First-principles data

r2SCAN run on Zr₂RuSi₂ (C2/m) finished: cell volume (Z = 4) = 339.0 Å³, volume per atom = 16.95 Å³
HSE06 run on In₂GeS (R3̄m) finished: unit cell volume (hexagonal axes) = 270.4 Å³, number of formula units Z = 3
PBEsol run on Sr₃Ga (P4/mmm) finished: cell volume V (4 atoms) = 157.3 Å³
r2SCAN run on Na₃Cr₃SnSe₈ (R3̄m) finished: unit-cell volume (hexagonal axes, 45 atoms) = 1013 Å³, volume per atom = 22.51 Å³
PBEsol0 run on In₂GaBN₄ (I4̄2m) finished: unit cell volume (Z = 2) = 179.5 Å³
PBEsol run on SrAuSn₂ (Cmcm) finished: conventional cell volume = 430.6 Å³, number of formula units Z = 4
r2SCAN run on LaPdSi₂P (I4mm) finished: volume of the conventional unit cell (Z = 2) = 181.7 Å³
PBE run on Zr2GaB2 (P-6m2) finished: volume of the conventional unit cell = 71.90 Å³, number of atoms in the cell = 5, volume per atom = 14.38 Å³
r2SCAN run on Rb5Nb3OF18 (I4cm) finished: volume of the unit cell = 1859 Å³, number of formula units Z = 4
r2SCAN+rVV10 run on C₅H₄N₂O₄Zn (P2₁/c) finished: unit-cell volume = 628.5 Å³, number of atoms in the cell = 64, volume per atom = 9.820 Å³
r2SCAN+D3 run on cerium hexaboride (Pm3̄m) finished: volume of the conventional unit cell = 69.51 Å³, number of formula units Z = 1, volume per atom = 9.930 Å³
r2SCAN+rVV10 run on spinel disilver tungstate finished: unit-cell volume (56 atoms) = 800.8 Å³
r2SCAN+rVV10 run on K₃Ba₂La₃Pt₄Zn₄C₁₂ (P3̄m1) finished: volume of the unit cell (28 atoms) = 572.3 Å³
AM05 run on AuInBi (P6₃mc) finished: unit cell volume = 156.5 Å³, number of formula units Z = 2
PET-OMAD-S+D3(BJ) (machine-learned potential) run on Cd₃STe₂ (Imm2) finished: unit-cell volume (Z = 2) = 355.9 Å³
WC run on Sr (Im-3m) finished: cell volume V (2 atoms) = 98.27 Å³
PBEsol run on FeCo₆Ga₅ (Cmmm) finished: volume of the unit cell = 273.0 Å³, number of atoms in the cell = 24
PBE run on Mg₂Cd₃Hg₃Se₈ (P222) finished: volume of the conventional unit cell = 470.6 Å³, number of formula units Z = 1
SevenNet-0 (machine-learned potential) run on Ca2MgO3 (P-3m1) finished: unit cell volume = 75.75 Å³, number of atoms in the cell = 6
PET-MAD-S 1.6 (machine-learned potential) run on Cs2SrSn2Se2S2 (C2/m) finished: unit-cell volume = 611.0 Å³, number of formula units Z = 2
r2SCAN+rVV10 run on Cu₃Be₂B₃Te₈ (P222₁) finished: unit cell volume = 695.4 Å³, number of formula units Z = 2
r2SCAN+D4 run on Ba2GaSe4 (P21/c) finished: unit cell volume = 1716 Å³, number of atoms in the cell = 56
PET-OMAD-S (machine-learned potential) run on GaB₃P₂Sb₂ (Amm2) finished: unit cell volume = 263.3 Å³, number of formula units Z = 2
r2SCAN run on Y₅Ir₃ (P4/ncc) finished: volume of the conventional unit cell (32 atoms) = 756.5 Å³
SevenNet-l3i5 (machine-learned potential) run on Ti₂RhPtGa₂ (P6̄m2) finished: unit cell volume = 92.24 Å³, number of atoms in the cell = 6
PBEsol run on indium orthovanadate (I4₁/a) finished: unit cell volume (24 atoms) = 262.1 Å³
PBE run on SnSiGe2 (Cm) finished: cell volume (24 atoms) = 619.1 Å³
r2SCAN+rVV10 run on filled skutterudite PrRu₄P₁₂ finished: unit cell volume (34 atoms) = 523.9 Å³
HSE06 run on RbKGeF₆ (P312) finished: volume of the conventional unit cell = 177.5 Å³, number of formula units Z = 1
r2SCAN run on NaMgTlPb (F4̄3m) finished: conventional cell volume (Z = 4) = 406.6 Å³
HSEsol run on WICl3 (Cmmm) finished: unit cell volume = 559.4 Å³, number of formula units Z = 4
MACE-MPA-0 (machine-learned potential) run on zirconium(IV) silicate (F4̄3m) finished: cell volume V = 579.1 Å³, number of atoms in the cell = 24